Calculated properties

* CeCuSbH [P3m1]: DFT-r2SCAN closest Cu–H contact distance 1.64 Å, closest Ce–H contact distance 2.52 Å, closest Cu–Sb contact distance 2.58 Å
* La4MgNi [F-43m], (100) surface, no spin: DFT-r2SCAN surface formation energy 0.9 J m-2